Calculated properties

formula	space group	case	functional	remark	result
monoclinic TlNpBr₅	C2/c	-	r2SCAN+rVV10	-	computed Eg^dir 1.35 eV; computed Eg (with SOC) 1.22 eV
orthorhombic Ca₂MgAs₂	Cmc2₁	Caᵢ	DD-RSH-CAM	-	ε(+1/+2) − Ev 1.96 eV; Ec − ε(+1/+2) 0.13 eV
monoclinic HfO2	P21/c	Lu on Hf's site next to S on O's site	DFT-HSE06	a level of Lu_Hf–S_O may be missing	metastable ε(0/+1) − Ev 2.73 eV; metastable Ec − ε(0/+1) 2.95 eV; metastable ε(-1/0) − Ev 1.89 eV; metastable Ec − ε(-1/0) 3.80 eV
hexagonal PtAuGa	P6₃/mmc	-	DFT-PBEsol	-	formation energy -0.26 eV atom⁻¹
tetragonal CsRh₂As₂	I4/mmm	-	DFT-r2SCAN	-	real part ε1 of the complex permittivity for 633 nm light 11; Im(ε) at 633 nm 6.6
tetragonal ScZrInAl	P4mm	-	DFT-r2SCAN	-	μ0M 0.074 T; P(EF) 29 %
cubic ZrTi₃N₄	Pm3̄m	-	DFT-HSE06	-	computed E_gap 0.00 eV
orthorhombic Cs₂TlNpCl₆	Pmmn	-	r2SCAN+U	-	μ0M 0.12 T
monoclinic C₁₂H₈N₄Nd₂O₁₄	C2/c	-	r2SCAN+rVV10	4f levels left out	energy above the convex hull 116 meV per atom; D_calc 2.60 g/cm3
monoclinic Sn₂O₃	C2/m	electron transport	HSE06 with spin–orbit coupling	-	absolute Seebeck coefficient S(T = 900 K) at doping level N = 1e+18 cm⁻³ -574 μV/K; absolute Seebeck coefficient S(T = 900 K) at doping level N = 1e+19 cm⁻³ -377 μV/K; absolute Seebeck coefficient S(T = 900 K) at doping level N = 1e+20 cm⁻³ -195 μV/K; absolute Seebeck coefficient S(T = 900 K) at doping level N = 1e+21 cm⁻³ -97 μV/K
tetragonal HfPd₆Bi	P4/mmm	-	DFT-r2SCAN	-	average volume per atom 16.5 Å3/atom
tetragonal Ti₂ON	P4/mmm	-	DFT-r2SCAN	-	D_calc 5.44 g/cm3; E_hull (compound itself excluded from the hull) 129 meV per atom; density of states at the Fermi energy 0.54 per eV per atom
NaTl-type NaIn	-	-	r2SCAN, with independent particles	-	film k at 193 nm 1.50; film refractive index at 193 nm 0.31; thickness for OD 3 at 193 nm 81 nm
rhombohedral Hf₈C₅	R3̄m	-	DFT-r2SCAN	−3.71 eV on another face	adsorption energy of CO calculated with the r²SCAN functional -4.707 eV
rhombohedral LaCo₂Ru	R3̄m	-	DFT-r2SCAN	-	mean imaginary part of the interband dielectric function from 800 to 2500 nm 35
PdSb2O6	P42/mnm	-	DFT-r2SCAN	-	total magnetic moment per atom 0.00 μB per atom
hexagonal LaZnAlP₂O	P6₃mc	-	DFT-HSE06	-	computed E_gap 2.20 eV
monoclinic Ca₂HfZrO₆	P2₁/c	V_Zr	DFT-HSE06	-	ε(-4/0) − Ev 1.86 eV; Ec − ε(-4/0) 4.00 eV
YPoBr	Pmmn	-	r2SCAN+rVV10	-	average electron effective mass 0.79 m₀
rhombohedral Ta₆Zn₇	R3̄m	-	DFT-r2SCAN	-	Ta 5d partial density of states at the Fermi level per eV per Ta atom 0.56; Zn 3d partial density of states at the Fermi level per eV per Zn atom 0.016
cubic SrMg(110)/trigonal IrGe₄(101̄1)	-	-	r2SCAN+rVV10	-	ideal work of separation 2.06 J m⁻²; shortest nearest-neighbor distance across the interface 2.62 Å; contact potential difference Φ(SrMg) − Φ(IrGe₄) -1.57 eV
HgCdS2	Pmn21	interstitial S, in the growth that favours it most	r2SCAN+rVV10 with HSE06 band edges	further charges may be stable	charge-state +4 formation energy (EF at the VB maximum) 0.71 eV; charge-state +3 formation energy (EF at the VB maximum) 0.25 eV; charge-state +2 formation energy (EF at the VB maximum) 0.47 eV; charge-state +1 formation energy (EF at the VB maximum) 0.69 eV; charge-state 0 formation energy (EF at the VB maximum) 1.24 eV
monoclinic CsSbS₂	P2₁/c	-	r2SCAN+rVV10	-	average electron effective mass 0.64 m₀
tetragonal Nb₅Cu₂	I4/mmm	-	HSEsol	-	average volume per atom 16.0 Å3/atom